{"compound": "NiNp3O10", "space_group": "P-1", "method": "HSE06", "calculated band gap [eV]": 2.9}